| Crystal | Space group | System | Functional | Remark | Result |
|---|---|---|---|---|---|
| ordered TiGe₀.₅Si₀.₅ | Amm2 | - | r2SCAN meta-GGA | - | single-crystal elastic constant C11 265 GPa; single-crystal elastic constant C12 118 GPa; single-crystal elastic constant C13 66.6 GPa; single-crystal elastic constant C22 215 GPa; single-crystal elastic constant C23 67.3 GPa; single-crystal elastic constant C33 331 GPa |
| TiTa₂W₂Mo₄ | C2/m | - | r2SCAN meta-GGA | - | volume per atom 16.2 Å3/atom |
| Ni8OSe15 | Cm | - | r2SCAN meta-GGA | - | theoretical density 6.36 g/cm^3; energy of cohesion 3.57 eV atom⁻¹ |
| calcium scandium oxide | Fd-3m | Sc interstitial (Scᵢ) | r²SCAN with HSE06 band edges | further charges may be stable | (2+/3+) defect level above the top of the valence band 4.58 eV; (2+/3+) defect level below the bottom of the conduction band 1.00 eV |
| Cu2Al2SSe3 | C2 | - | DFT-LDA | without LO-TO splitting | highest-frequency Γ mode without LO–TO splitting 426 1/cm |
| NbMnSi | Pnma | - | r2SCAN meta-GGA | - | formation energy per atom -0.61 eV atom⁻¹ |
| HfSnPt₂S₈ | C2/m | - | HSE06 hybrid DFT | - | calculated Eg 1.45 eV |
| Sm₄Re₃Al₅ | C222₁ | (010) surface plane | r2SCAN meta-GGA | - | E_surf 1.39 J m⁻² |